Simulation summary

Calculations on F₇NpRb₃ [Cm] with DFT (r2SCAN) yield an absolute value of the spin moment μ_S at the Np site (SOC included) of 2.47 μB. With DFT (r2SCAN), we obtain for CeNa₄Np₃S₈ [R3̄m] an absolute value of the spin moment μ_S at the Ce site (SOC included) of 0.99 μB, an absolute value of the spin moment μ_S at the Np site (SOC included) of 3.52 μB and a net spin moment with SOC of 12.61 μB per formula unit. Calculations on Pd₉Sn₂V [P4/mmm] with DFT (r2SCAN) yield an absolute value of the spin moment μ_S at the V site (SOC included) of 1.69 μB. With r2SCAN+rVV10, we obtain for Li4Eu3Bi4 [Immm] an absolute value of the spin moment μ_S at the Eu site (SOC included) of 6.85 μB and a net spin moment with SOC of 20.77 μB per formula unit.